Pd3Si4 (C2/m, #12)
functional: PBEsol+DMFT
electronic specific-heat coefficient γ: 5.096 mJ/(mol K²)

CoIr2 (I4/mmm, #139), (110)-oriented surface, 9.4 Å film
functional: PBEsol+DMFT
electronic specific-heat coefficient γ: 21.162 mJ/(mol K²)